First-principles data

CsCl-type CsF in Pm-3m / r²SCAN / unit cell volume (2 atoms): 48.06 Å³ / volume per atom: 24.03 Å³
C1b MnPtSn / PBE / unit cell volume: 240.2 Å³ / number of formula units Z: 4
rock-salt SrO in Fm-3m / PET-OMat-S (machine-learned potential) / unit cell volume (8 atoms): 140.9 Å³
ZrTi₅C₄ in P3m1, no. 156 / PBEsol / unit cell volume (10 atoms): 125.5 Å³ / volume per atom: 12.55 Å³